Task: estimate the r2SCAN meta-GGA result for LaAu2Cu2 (I4/mmm).
Answer: cell volume (Z = 2) 197.8 Å³ and volume per atom 19.78 Å³

Task: estimate the r2SCAN+U result for BiMnVO$_5$ (P$\bar{1}$).
Answer: volume of the unit cell (Z = 2) 226.1 Å³

Q: What does r2SCAN meta-GGA give for CaBe2As2 (P-3m1)?
A: The cell volume is 88.20 Å³ and the number of formula units Z is 1.

Q: What does HSE06 hybrid DFT give for α-strontium orthophosphate?
A: The volume of the conventional unit cell (hexagonal axes, Z = 3) is 501.9 Å³ and the volume per atom is 12.87 Å³.

Task: estimate the r2SCAN+U+rVV10 result for TlMnNpBr6 (P-31c).
Answer: volume of the conventional unit cell 626.4 Å³ and number of atoms in the cell 18

Q: What does DFT (PBEsol) give for ScInZr$_2$N$_4$ (Cmmm)?
A: The cell volume is 189.8 Å³ and the number of formula units Z is 2.

Q: What does r2SCAN meta-GGA give for SiGe (Imm2)?
A: The cell volume V (12 atoms) is 256.1 Å³.

Task: estimate the N12 result for MgCeNi2P2 (P-3m1) (remark: doubtful: it relaxed to a cell whose proportions differ from the given one's by over 8%).
Answer: volume of the conventional unit cell 87.32 Å³ and number of formula units Z 1

Task: estimate the PET-OMat-S (machine-learned potential) result for Co$_2$CuIn$_2$ (I4/mmm).
Answer: volume of the unit cell 153.0 Å³ and number of atoms in the cell 10

Task: estimate the DFT (PBEsol) result for La2Lu2Co2Sn5 (Cm).
Answer: volume of the unit cell 515.5 Å³ and number of formula units Z 2

Q: What does MACE-MPA-0 (machine-learned potential) give for MgHg$_2$MnTe$_4$ (P$\bar{4}$m2)?
A: The unit cell volume is 283.1 Å³ and the number of formula units Z is 1.

Q: What does SevenNet-0 (machine-learned potential) give for CsLiAu$_2$Cl$_6$ (I$\bar{4}$m2)?
A: The unit cell volume is 612.7 Å³ and the number of formula units Z is 2.